Computed values

formula	space group	method	result
Ge4As2Te7	R-3m	r2SCAN+rVV10	magnetic moment per atom 0.0 μB/atom
cubic Al1 Cu1 Ru1	F-43m, cubic	DFT (PBEsol)	polycrystalline longitudinal sound velocity 4.994 km s⁻¹; S-wave velocity of the polycrystalline material 1.431 km s⁻¹; elastic Debye temperature θ_D 198.3 K